When Nd2N in R-3m is calculated with rev-vdW-DF2, the density ρ is 7.03 g/cm³, the energy above the lowest-energy combination of other phases is 63 meV atom⁻¹ and the D(E_F) is 0.75 per eV per atom.
We ran r2SCAN on Ti3Mo3AgAl in R3 and found that its density ρ is 7.390 g/cm³, its mean nearest-neighbour distance is 2.549 Å, its lattice constant a is 7.111 Å, its cell length c is 8.718 Å and its avg. NN distance at the Ag site (12 neighbors) is 2.823 Å.